NbMo in Cmmm by LDA => unit cell volume (Z = 2) 64.18 Å³
Ba2SrGa2AsP3 in Cm by HSE06 => cell volume V (18 atoms) 481.7 Å³
Ca-Pd-Al compound CaPdAl₆ in P4/mmm, No. 123 by HISS => cell volume V 153.9 Å³, number of atoms in the cell 8
HfTi₃CrC₅ (hafnium titanium chromium carbide) in R3m, No. 160 by PET-OMat-S (machine-learned potential) => unit cell volume (hexagonal axes, Z = 3) 309.6 Å³
VO2 in I41/amd by r²SCAN => volume of the conventional unit cell (Z = 4) 129.8 Å³
La-Mg-Rh compound LaMg₄Rh in Pmma, No. 51 by r²SCAN => unit cell volume (12 atoms) 280.2 Å³, volume per atom 23.35 Å³
K3Ho3ZrSe8 in R-3m by r2SCAN+rVV10 => cell volume (hexagonal axes) 1316 Å³, number of atoms in the cell 45
BaAcAl₆H (barium actinium aluminum hydride) in Pm, No. 6 by r²SCAN => unit-cell volume 200.8 Å³, number of atoms in the cell 9
Rb₂CdSnTe₄ (rubidium cadmium tin telluride) in I4̄2m, No. 121 by PET-OMAD-S+D3(BJ) (machine-learned potential) => cell volume 514.7 Å³, number of formula units Z 2
2H-SiC in P63mc by GFN1-xTB (tight binding) => volume of the conventional unit cell 45.27 Å³, number of formula units Z 2
TaNbTiSi₆ (tantalum niobium titanium silicide) in P2, No. 3 by HSE06 => cell volume V (9 atoms) 128.1 Å³
FeB-type YPt by HSEsol => cell volume V (8 atoms) 171.5 Å³
NiAs-type aluminum monophosphide by HSE12s => unit cell volume (Z = 2) 63.28 Å³
SnSi₃ (tin silicide) in Imm2, No. 44 by r²SCAN => cell volume (16 atoms) 374.2 Å³, volume per atom 23.39 Å³
GdZrCo12P7 in P-6 by PBE+U => unit-cell volume 248.8 Å³, number of formula units Z 1
Cu-In-Sn compound CuInSn in P2₁/m, No. 11 by r²SCAN => volume of the unit cell (Z = 2) 129.6 Å³